Computed values

Task: estimate the vdW-DF-C09 result for GaNaSbH (space group P6_3mc).
Answer: unit-cell volume (Z = 2) 174.6 Å³

Q: What does r2SCAN+SOC give for PdBaSb (space group P6_3/mmc)?
A: The unit-cell volume is 181.2 Å³ and the number of formula units Z is 2.